Computed values

- hexagonal Sc₂Zn₆Si₃ [P-62m]: r2SCAN meta-GGA elastic modulus c11 174 GPa, elastic modulus c12 68.3 GPa, elastic modulus c13 51.9 GPa, elastic modulus c33 179 GPa, elastic modulus c44 50.1 GPa
- La2ScHfPt2 [Ibam]: r2SCAN meta-GGA elastic modulus c44 12.0 GPa, elastic modulus c55 35.0 GPa, elastic modulus c66 12.2 GPa
- tetragonal YPdZnGa₂ [I-4m2]: r2SCAN meta-GGA elastic modulus c11 134 GPa, elastic modulus c12 75.4 GPa, elastic modulus c13 90.0 GPa, elastic modulus c33 149 GPa, elastic modulus c44 42.4 GPa, elastic modulus c66 37.1 GPa
- triclinic Cs₃MnO₃ [P-1]: r²SCAN+U elastic modulus c24 -9.0 GPa, elastic modulus c25 3.3 GPa, elastic modulus c26 2.5 GPa, elastic modulus c34 -9.7 GPa, elastic modulus c35 3.3 GPa, elastic modulus c36 0.2 GPa
- hexagonal Mg₂Cu₃Al [P6₃/mmc]: r2SCAN meta-GGA elastic modulus c11 188 GPa, elastic modulus c12 53.9 GPa, elastic modulus c13 53.6 GPa, elastic modulus c33 191 GPa, elastic modulus c44 52.8 GPa
- Pd5Se [C2/m]: r2SCAN meta-GGA elastic modulus c11 248 GPa, elastic modulus c12 109 GPa, elastic modulus c13 121 GPa, elastic modulus c22 227 GPa, elastic modulus c23 139 GPa, elastic modulus c33 204 GPa
- rhombohedral Mg₂PtCu₃ [R-3m]: r2SCAN meta-GGA elastic modulus c11 198 GPa, elastic modulus c12 82.7 GPa, elastic modulus c13 80.4 GPa, elastic modulus c33 234 GPa, elastic modulus c44 54.2 GPa, elastic modulus c14 15.7 GPa
- tetragonal Sc₃FeRu₄ [P4/mmm]: r2SCAN meta-GGA elastic modulus c11 271 GPa, elastic modulus c12 113 GPa, elastic modulus c13 107 GPa, elastic modulus c33 278 GPa, elastic modulus c44 65.8 GPa, elastic modulus c66 61.2 GPa